| crystal | symmetry | functional | total spin moment [μB/formula unit] |
|---|---|---|---|
| Cs2BaPu2O7 | I4/mmm, No. 139 | DFT-r2SCAN | 0.00 |
| Y4ScIn3 | R-3m, No. 166 | DFT-r2SCAN | 0.00 |
| Co2NiB | I-4, No. 82 | DFT-r2SCAN | 3.34 |
| Zr2SiSb3 | P-4m2, No. 115 | DFT-r2SCAN | 0.00 |